Computed values

a-Ge21Se68Te11 was studied in r2SCAN+rVV10 (remark: a learned potential made the glass; this method failed its lab check; its conductivities tend to be low), where its Allen-Feldman thermal conductivity at 300 K equals 0.135 W/(m K) and its thermal diffusivity at 300 K equals 0.108 mm²/s.

Within r2SCAN+rVV10, amorphous Ge36As18Te46 (remark: a learned potential made the glass; this method failed its lab check; its conductivities tend to be low) is found to have a Allen-Feldman thermal conductivity at 300 K of 0.151 W/(m K) and a thermal diffusivity at 300 K of 0.117 mm²/s.

a-Ti0.89Nb0.11O2.055 was studied in r2SCAN+rVV10 (remark: a learned potential made the glass; this method failed its lab check; its conductivities tend to be low), where its Allen-Feldman thermal conductivity at 300 K equals 1.14 W/(m K) and its thermal diffusivity at 300 K equals 0.440 mm²/s.

Within r2SCAN+rVV10, amorphous In71Zn29 oxide (remark: a learned potential made the glass; this method failed its lab check; its conductivities tend to be low) is found to have a Allen-Feldman thermal conductivity at 300 K of 0.816 W/(m K) and a thermal diffusivity at 300 K of 0.319 mm²/s.

a-Hf0.68Si0.21La0.11O1.945 was studied in r2SCAN+rVV10 (remark: a learned potential made the glass; this method failed its lab check; its conductivities tend to be low), where its Allen-Feldman thermal conductivity at 300 K equals 0.723 W/(m K) and its thermal diffusivity at 300 K equals 0.311 mm²/s.

Within r2SCAN+rVV10, a-SiCaOxNy (Si:Ca = 53:47, O:N = 84:16) (remark: a learned potential made the glass; this method failed its lab check; its conductivities tend to be low) is found to have a Allen-Feldman thermal conductivity at 300 K of 0.889 W/(m K) and a thermal diffusivity at 300 K of 0.426 mm²/s.

Within r2SCAN+rVV10, amorphous Hf76Al19Nb5 oxide (remark: a learned potential made the glass; this method failed its lab check; its conductivities tend to be low) is found to have a Allen-Feldman thermal conductivity at 300 K of 0.840 W/(m K) and a thermal diffusivity at 300 K of 0.333 mm²/s.

Within r2SCAN+rVV10, a-Zn0.78Si0.22O1.22 (remark: a learned potential made the glass; this method failed its lab check; its conductivities tend to be low) is found to have a Allen-Feldman thermal conductivity at 300 K of 0.687 W/(m K) and a thermal diffusivity at 300 K of 0.272 mm²/s.

Within r2SCAN+rVV10, a-Hf0.55Si0.34Al0.11O1.945 (remark: a learned potential made the glass; this method failed its lab check; its conductivities tend to be low) is found to have a Allen-Feldman thermal conductivity at 300 K of 0.648 W/(m K) and a thermal diffusivity at 300 K of 0.291 mm²/s.

Within r2SCAN+rVV10, amorphous Al59Zr41 oxide (remark: a learned potential made the glass; this method failed its lab check; its conductivities tend to be low) is found to have a Allen-Feldman thermal conductivity at 300 K of 1.15 W/(m K) and a thermal diffusivity at 300 K of 0.459 mm²/s.

a-Al0.58Si0.42O1.71 was studied in r2SCAN+rVV10 (remark: a learned potential made the glass; this method failed its lab check; its conductivities tend to be low), where its Allen-Feldman thermal conductivity at 300 K equals 1.11 W/(m K) and its thermal diffusivity at 300 K equals 0.524 mm²/s.

amorphous As30Ge20Te50 was studied in r2SCAN+rVV10 (remark: a learned potential made the glass; this method failed its lab check; its conductivities tend to be low), where its Allen-Feldman thermal conductivity at 300 K equals 0.136 W/(m K) and its thermal diffusivity at 300 K equals 0.108 mm²/s.

Within r2SCAN+rVV10, a-B–N–H (57 at.% B, 31 at.% N and 12 at.% H, 2.640 g/cc) (remark: a learned potential made the glass; this method failed its lab check; its conductivities tend to be low) is found to have a Allen-Feldman thermal conductivity at 300 K of 1.93 W/(m K) and a thermal diffusivity at 300 K of 0.789 mm²/s.

a-Si0.71P0.18Li0.11O1.925 was studied in r2SCAN+rVV10 (remark: a learned potential made the glass; this method failed its lab check; its conductivities tend to be low), where its Allen-Feldman thermal conductivity at 300 K equals 0.822 W/(m K) and its thermal diffusivity at 300 K equals 0.479 mm²/s.

amorphous Si69Mg31 oxynitride with 50% N was studied in r2SCAN+rVV10 (remark: a learned potential made the glass; this method failed its lab check; its conductivities tend to be low), where its Allen-Feldman thermal conductivity at 300 K equals 1.17 W/(m K) and its thermal diffusivity at 300 K equals 0.547 mm²/s.

a-Hf0.48Y0.2Al0.17La0.15O1.74 was studied in r2SCAN+rVV10 (remark: a learned potential made the glass; this method failed its lab check; its conductivities tend to be low), where its Allen-Feldman thermal conductivity at 300 K equals 0.814 W/(m K) and its thermal diffusivity at 300 K equals 0.335 mm²/s.